DFT results

MACE-MPA-0 (machine-learned potential) gives cubic Cu$_2$CoGa [Fm$\bar{3}$m] a unit cell volume of 197.0 Å³ and a number of formula units Z of 4.
DFT-PBE predicts that C14 Laves phase TiFe$_2$ [P6$_3$/mmc] has a volume of the conventional unit cell (12 atoms) of 154.1 Å³ and a volume per atom of 12.84 Å³.
PET-OMat-S (machine-learned potential) predicts that hexagonal GdCo$_3$B$_2$ [P6/mmm] has a unit cell volume of 65.76 Å³ and a number of formula units Z of 1.
rev-vdW-DF2 predicts that trigonal Ti$_2$VSSe$_5$ [P3m1] has a volume of the unit cell (Z = 1) of 183.9 Å³.
r2SCANh gives monoclinic LiAs$_5$O$_{12}$ [P2$_1$/m] a unit cell volume (36 atoms) of 390.6 Å³ and a volume per atom of 10.85 Å³.
DFT-r2SCAN gives monoclinic Sc$_3$Cu$_2$In$_4$ [C2/m] a cell volume of 360.0 Å³ and a number of atoms in the cell of 18.
DFT-PBEsol gives hexagonal PdNiP [P$\bar{6}$2m] a conventional cell volume of 110.2 Å³ and a number of atoms in the cell of 9.
r2SCAN+rVV10 predicts that tetragonal PbBi$_4$Sb$_4$Se [I4] has a conventional cell volume (Z = 2) of 639.6 Å³.
DFT-PBE predicts that ZrSi2 [Fddd] has a unit-cell volume (24 atoms) of 399.6 Å³.
r2SCAN+rVV10 gives hexagonal KSrBi [P6$_3$/mmc] a conventional cell volume (6 atoms) of 218.1 Å³.
DFT-HSE06 predicts that rhombohedral Co$_3$IrSb$_4$Te$_4$ [R3] has a unit cell volume (hexagonal axes, Z = 3) of 740.3 Å³ and a volume per atom of 20.56 Å³.
DFT-PBE gives HfNb2O8W [No. 47] a unit cell volume of 146.7 Å³ and a number of atoms in the cell of 12.
r2SCAN+D3(BJ) predicts that monoclinic HfTiS$_3$Se [Pm] has a unit cell volume of 128.2 Å³ and a number of formula units Z of 1.
r2SCAN0 predicts that Sr(IO3)2·H2O [P21/c] has a cell volume V (Z = 4) of 679.2 Å³.
vdW-DF-C09 gives monoclinic ZrVS$_4$ [P2/m] a unit cell volume (Z = 1) of 113.5 Å³ and a volume per atom of 18.91 Å³.
WC gives GaAl2BSb4 [Pmm2] a conventional cell volume of 206.6 Å³ and a number of formula units Z of 1.
DFT-r2SCAN gives trigonal Ba$_3$HoPu$_2$O$_9$ [P$\bar{3}$m1] a unit cell volume (Z = 1) of 248.0 Å³.
PET-MAD-S 1.6 (machine-learned potential) predicts that trigonal Pd$_2$AuCuSn [P3m1] has a volume of the unit cell (Z = 1) of 89.82 Å³ and a volume per atom of 17.96 Å³.
PET-OMat-S (machine-learned potential) gives orthorhombic CdHgZnTe$_3$ [Imm2] a unit-cell volume of 409.8 Å³ and a number of formula units Z of 2.
r2SCAN+U predicts that β-FeSO$_4$ has a cell volume of 286.1 Å³ and a number of formula units Z of 4.
N12 gives rhombohedral Bi$_2$AsS [R$\bar{3}$m] a unit cell volume (hexagonal axes) of 304.0 Å³ and a number of formula units Z of 3.
WC predicts that tetragonal KNaMgTe$_2$ [I$\bar{4}$m2] has a unit-cell volume (Z = 2) of 332.4 Å³.
DFT-r2SCAN predicts that orthorhombic RhAsS [Pmn2$_1$] has a volume of the conventional unit cell (Z = 2) of 100.9 Å³.
DFT-r2SCAN predicts that SrZrPt2 [P4/mmm] has a unit cell volume of 87.12 Å³ and a number of atoms in the cell of 4.
PET-OMat-S (machine-learned potential) predicts that Sc4FePd [P4/mmm] has a cell volume of 118.8 Å³ and a number of formula units Z of 1.
PET-OMat-S (machine-learned potential) predicts that monoclinic Ca$_2$N$_2$H [C2/c] has a cell volume V of 300.1 Å³ and a number of atoms in the cell of 20.
DFT-PBEsol predicts that rutile-type TaO$_2$ has a unit cell volume (Z = 2) of 70.06 Å³.
DFT-PBE predicts that alpha-MnTe [P6$_3$/mmc] has a conventional cell volume of 94.29 Å³ and a number of atoms in the cell of 4.
DFT-HSE06 predicts that Sr2MgAu [R3m] has a unit cell volume (hexagonal axes, 12 atoms) of 455.9 Å³ and a volume per atom of 38.00 Å³.
revPBE gives cubic HfTa$_2$ [Fd$\bar{3}$m] a unit-cell volume of 490.5 Å³ and a number of formula units Z of 8.
DFT-r2SCAN predicts that tetragonal MnZnGa$_2$ [P4/mmm] has a conventional cell volume of 58.80 Å³, a number of formula units Z of 1 and a volume per atom of 14.70 Å³.
r2SCAN+rVV10 predicts that γ-Sr$_2$GeSe$_4$ has a conventional cell volume (28 atoms) of 804.2 Å³.